First-principles data

compound & symmetry & functional & result \\
\hline
Bi4SSe3Te2 & R3m & rVV10 & volume of the conventional unit cell (hexagonal axes) 938.7 Å³; number of formula units Z 3 \\
monoclinic ZrO2 & - & r2SCAN+U & unit cell volume (Z = 4) 141.6 Å³; volume per atom 11.80 Å³ \\
Zr2As & I4/mmm & r²SCAN & unit-cell volume (12 atoms) 236.6 Å³; volume per atom 19.72 Å³ \\
Ga4AlPAs4 & Imm2 & r²SCAN & unit cell volume 445.1 Å³; number of atoms in the cell 20 \\
LaThN2 & R-3m & r²SCAN & unit cell volume (hexagonal axes, Z = 3) 215.0 Å³; volume per atom 17.92 Å³ \\
C15 TaV2 & Fd-3m & vdW-DF3-opt1 & cell volume V 351.3 Å³; number of formula units Z 8 \\
B1 AlN & - & PET-OMAD-S (machine-learned potential) & volume of the unit cell 66.28 Å³; number of atoms in the cell 8 \\
Hf4ZnInC2 & P-6m2 & r²SCAN & cell volume (8 atoms) 135.7 Å³ \\
SnSTe & P21/c & PET-OMat-S+D3(BJ) (machine-learned potential) & unit cell volume (Z = 4) 374.8 Å³; volume per atom 31.23 Å³ \\
CsRbLi4Br6 & C2/m & PBE & unit-cell volume (Z = 2) 705.9 Å³ \\
As4SeO7 & P-1 & rev-vdW-DF2 & unit-cell volume 406.5 Å³; number of atoms in the cell 24; volume per atom 16.94 Å³ \\
YPdScO4 & I4mm & MACE-MPA-0 (machine-learned potential) & cell volume V (Z = 2) 177.2 Å³; volume per atom 12.65 Å³ \\